Computed values

r²SCAN gives weberite-type Dy₃TaO₇ (C222₁) (300 K) a cubic anharmonicity of the forces at classical thermal amplitudes as a percentage of the harmonic term of 14, a Γ_4ph as a percentage of Γ_total for heat-carrying phonons of 22 and a Wigner coherence term as a percentage of total κ_L of 24.
r²SCAN predicts that hexagonal RbPbIO₆ (P6₃22) (600 K) has a cubic anharmonicity of the forces at classical thermal amplitudes as a percentage of the harmonic term of 20, a Γ_4ph as a percentage of Γ_total for heat-carrying phonons of 19 and a Wigner coherence term as a percentage of total κ_L of 17.